Computed values

When SnO2 in P6_222, No. 180 is calculated with SevenNet-0 (machine-learned potential), the volume of the unit cell (9 atoms) is 210.5 Å³.
We ran PBEsol on Ag2AsS3 in Imm2, No. 44 and found that its volume of the conventional unit cell (12 atoms) is 260.4 Å³.
When Ga2TiCd in P4/mmm, No. 123 is calculated with PBEsol, the cell volume is 65.40 Å³ and the number of formula units Z is 1.
We ran HSE06 on PtTa in P4/mmm, No. 123 and found that its cell volume V (2 atoms) is 32.10 Å³.
When Ga2NiRhCa in I-4m2, No. 119 is calculated with HSEsol, the unit cell volume is 169.7 Å³, the number of formula units Z is 2 and the volume per atom is 16.97 Å³.
When Rh5BaP3 in Cmcm, No. 63 is calculated with r2SCAN, the unit-cell volume (36 atoms) is 589.7 Å³ and the volume per atom is 16.38 Å³.
We ran r²SCAN+D4 on I-AuBr in I4_1/amd, No. 141 and found that its unit cell volume (16 atoms) is 453.8 Å³.
When Na2Ba2H3F3 in P-4m2 is calculated with PET-OMat-S (machine-learned potential), the volume of the unit cell is 157.3 Å³, the number of formula units Z is 1 and the volume per atom is 15.73 Å³.